Computed values

We ran r2SCAN meta-GGA on Mg3Pt12In (P4/mmm) and found that its plasma energy ħω_p is 5.03 eV, its RMS Fermi velocity is 4.17 ×10⁵ m/s, its ρλ is 9.04 ×10⁻¹⁶ Ω m², its minimum plasma frequency is 4.26 eV, its plasma frequency along the direction where it is highest is 5.38 eV and its electrical resistivity times electron mean free path (ρ·λ) for transport along the best axis is 7.95 ×10⁻¹⁶ Ω m². We ran r2SCAN+rVV10 and r2SCAN on InGa3Se4 (P63mc) (remark: signs depend on the cell's orientation) and found that its piezoelectric constant e15 is 0.00 C/m², its piezoelectric constant e31 is -0.04 C/m² and its piezoelectric constant e33 is -0.04 C/m². When Nb2Rh2GaSb (I-42d) is calculated with HSE06+SOC, the conductivity-to-relaxation-time ratio (undoped, a direction, 600 K) is 0.0012 ×10¹⁸ per Ω m s, the conductivity-to-relaxation-time ratio (undoped, a direction, 900 K) is 0.042 ×10¹⁸ per Ω m s, the undoped electrical conductivity over relaxation time along the c axis at 600 K is 0.00054 ×10¹⁸ per Ω m s and the undoped electrical conductivity over relaxation time along the c axis at 900 K is 0.021 ×10¹⁸ per Ω m s. When Si2SeS3 (Cm) is calculated with r2SCAN and r2SCAN+rVV10, the static dielectric constant is 5.3. We ran HSE06 hybrid DFT on RbIrS2 (R3m) and found that its calculated Eg is 2.32 eV. When Sn on Si's site in amorphous Si3N4 (mean over sites) is calculated with HSE06 hybrid DFT (remark: this method missed its lab check in oxides; a learned potential made the glass; only 3 of 6 sites gave a value), the vertical level position in the gap measured from EV, charge change 0 to -1 is 3.94 eV and the energy separation from the vertical 0 → -1 level up to the conduction band edge is 0.31 eV. When Ca3Ag (Cmcm) is calculated with r2SCAN meta-GGA (remark: metallic, and in good metals electrons carry most of the heat), the B/G is 2.80, the speed of sound (longitudinal) is 3.57 km/s, the shear sound velocity is 1.76 km/s, the mean sound speed is 1.97 km/s, the Debye temperature θD is 181 K and the minimum lattice thermal conductivity κ_min is 0.37 W m⁻¹ K⁻¹. When Mg14NiVO16 (P4/mmm) (at 600 kelvin) is calculated with r2SCAN+U, the third- to second-order force ratio F3/F2 in percent at classical thermal displacements is 18 and the Γ_4ph as a percentage of Γ_total for heat-carrying phonons is 9. We ran r2SCAN meta-GGA on CaPdAg4 (F-43m) and found that its mean Ca Bader volume is 13.7 Å^3, its mean Pd Bader volume is 24.1 Å^3 and its mean Ag Bader volume is 19.3 Å^3. When Pd(110)/1L-WSi2N4 is calculated with r2SCAN+rVV10, the work of separation without relaxation is 0.749 J/m^2, the interlayer distance is 2.352 Å, the contact work function is 4.910 eV and the ΔE_vac on adding the sheet is -1.012 eV. We ran r2SCAN meta-GGA on BaLaPd2Zn2 (P-3m1) and found that its unsigned quadrupole coupling constant (QCC) of La is 15.5 MHz, its highest La NQR frequency is 3.32 MHz, its EFG Vzz (Pd) is 5.98 ×10²¹ V/m², its asymmetry parameter η of the Pd EFG tensor is 0.00, its unsigned quadrupole coupling constant (QCC) of Pd is 95.4 MHz and its highest Pd NQR frequency is 28.6 MHz. We ran r2SCAN meta-GGA on CaRuInGe2 (P21/m) (no spin) and found that its formation energy is -0.42 eV per atom.